Calculated properties

Calculations on VPt2Al3 (space group P4/mmm) with r2SCAN meta-GGA yield a unit cell volume (6 atoms) of 86.58 Å³ and a volume per atom of 14.43 Å³.
Calculations on Cu2HgSnTe3Se (space group Cm) with r2SCAN meta-GGA yield a volume of the conventional unit cell of 461.1 Å³, a number of atoms in the cell of 16 and a volume per atom of 28.82 Å³.